Simulation summary

compound & symmetry & method & remark & result \\
\hline
KBa2SnSbH2(CN2) & P3m1 & r2SCAN+rVV10 & - & cell volume 254.5 Å³; number of formula units Z 1 \\
Ru3FePrSi4 & I4/mmm & r2SCAN meta-GGA & - & cell volume (36 atoms) 528.1 Å³ \\
AlBS4 & C2/m & r2SCAN meta-GGA & - & cell volume (Z = 4) 401.3 Å³; volume per atom 16.72 Å³ \\
AlGa2B2Sb5 & R3m & HISS & - & cell volume (hexagonal axes, 30 atoms) 720.7 Å³; volume per atom 24.02 Å³ \\
NbZrLi4N4 & P2/m & r2SCAN meta-GGA & - & cell volume 96.80 Å³; number of atoms in the cell 10 \\
SrMn2Ge & C2/m & r2SCAN meta-GGA & - & cell volume 2107 Å³; number of formula units Z 24 \\
VY3O6 & R-3 & r2SCAN meta-GGA & - & cell volume (hexagonal axes) 813.6 Å³; number of atoms in the cell 60 \\
InCuAg & I4mm & r2SCAN meta-GGA & doubtful: it relaxed to a cell whose proportions differ from the given one's by over 8% & cell volume (6 atoms) 100.9 Å³ \\
Ru2O5 & C2/m & r2SCAN meta-GGA & - & cell volume (14 atoms) 176.1 Å³; volume per atom 12.58 Å³ \\
Pb3BeS4 & I-42m & DFT (PBEsol) & - & cell volume (16 atoms) 448.7 Å³ \\
Mg4Na2Cs2SbAs3 & I4mm & PET-OMAD-S (machine-learned potential) & - & cell volume (24 atoms) 718.1 Å³ \\
Ru4CrTa3 & Im-3m & AM05 & - & cell volume (Z = 2) 237.9 Å³ \\
CuTa3Hf2C4N2 & R-3m & r2SCAN meta-GGA & - & cell volume (hexagonal axes) 431.3 Å³; number of atoms in the cell 36; volume per atom 11.98 Å³ \\
CaZn12 & I4/mmm & r2SCAN meta-GGA & - & cell volume (Z = 2) 399.1 Å³; volume per atom 15.35 Å³ \\
HFeOSe & Pm & PET-OMat-S (machine-learned potential) & doubtful: it relaxed to a cell whose proportions differ from the given one's by over 8% & cell volume 122.3 Å³; number of atoms in the cell 8; volume per atom 15.28 Å³ \\
AuRbSe2O8 & P-1 & SevenNet-0 (machine-learned potential) & - & cell volume 215.5 Å³; number of atoms in the cell 12; volume per atom 17.96 Å³ \\